DFT results

Formula	Space group	Case	Functional	Result
triclinic C13H17NOS	P-1	-	r2SCAN+rVV10	E above hull 155 meV/atom; cohesive energy (E_coh) 4.68 eV atom⁻¹; theoretical density 1.33 g cm⁻³
monoclinic GeNb2Se4	P2_1/c	-	r2SCAN+rVV10	formation energy per atom -0.84 eV atom⁻¹
Y3Pd7Ga4	C2/m	-	r2SCAN	average Bader charge of Y 1.76 e; average Bader charge of Pd -0.80 e; average Bader charge of Ga 0.08 e
Hf2ZrTiO8	Cmm2	-1.2% biaxial strain in the (001) plane	r2SCAN+rVV10	energy difference ΔE with respect to the unstrained lattice 4.228 meV/atom; average of the two in-plane principal stresses (tension taken as positive) -4.766 GPa
monoclinic TlCrP2O7	P2_1/c	600 K	r2SCAN+U	κ_L 1.1 W m⁻¹ K⁻¹; κ_L (isotopically pure) 1.1 W m⁻¹ K⁻¹; κ_lat (grain size 100 nm) 1.1 W m⁻¹ K⁻¹; phononic thermal diffusivity 0.41 mm²/s; constant-volume heat capacity 2.68 MJ/(m³ K); anharmonic linewidth/frequency (heat-capacity-weighted, %) 6.2
tetragonal calcium scandium platinum phosphide (Ca2ScPt7P3)	I-4m2	neutral scandium self-interstitial, periodic cell with 26 atoms	vdW-DF2	electronic density of states near the Fermi level (within about 0.4 eV) 0.348 states/eV per atom
orthorhombic La-Ni-Cu compound La3NiCu3	Imm2	-	r2SCAN	width of the hyperbolic region 0.00 eV; absorptive part ε_2 of the interband dielectric function averaged from 800 to 2500 nm 45
monoclinic C8H7SbTe2	P2_1	(001)-plane biaxial strain: -1%	r2SCAN+D3(BJ)	cell length a 3.758 angstrom; unit cell dimension b 11.13 angstrom; cell length c 12.00 angstrom; theoretical density 3.192 g cm⁻³; mean NN distance 1.313 angstrom; shortest Sb nearest-neighbour distance 1.777 angstrom